First-principles data

Formula & Symmetry & Method & Result \\
\hline
Gd3Mg & I4/mmm, no. 139 & PBE & unit cell volume 243.9 Å³; number of atoms in the cell 8 \\
TaW2 & Fmmm, no. 69 & LAK & volume of the conventional unit cell 203.2 Å³; number of atoms in the cell 12 \\
Ba2Zr2Al7Bi & P-3m1 & PBEsol & conventional cell volume (12 atoms) 306.2 Å³ \\
La3CoGa3Ge2 & P-62m, no. 189 & r2SCAN & unit-cell volume 199.1 Å³; number of formula units Z 1 \\
Zr3VIn2C2 & P3m1, no. 156 & r2SCAN+rVV10 & unit cell volume (Z = 1) 135.8 Å³; volume per atom 16.97 Å³ \\
strontium hexaboride & Pm-3m, no. 221 & r2SCAN & cell volume (Z = 1) 73.50 Å³; volume per atom 10.50 Å³ \\
Nb9Ru4Os3 & Pm-3m, no. 221 & PBE & unit cell volume (16 atoms) 260.3 Å³; volume per atom 16.27 Å³ \\
Mg3PAs & Cmme & PBEsol & unit cell volume 447.3 Å³; number of atoms in the cell 20; volume per atom 22.36 Å³ \\
olivine-type Mn2SiS4 & Pnma, no. 62 & r2SCAN & cell volume (28 atoms) 551.3 Å³ \\
InBP2 & R3m, no. 160 & PBEsol & unit cell volume (hexagonal axes) 427.9 Å³; number of atoms in the cell 24 \\
Sr2Cr3As2O2 & I-4m2 & PBEsol & volume of the unit cell 288.0 Å³; number of formula units Z 2 \\
KTaO3 & R-3 & LDA & unit cell volume (hexagonal axes) 431.5 Å³; number of atoms in the cell 30; volume per atom 14.38 Å³ \\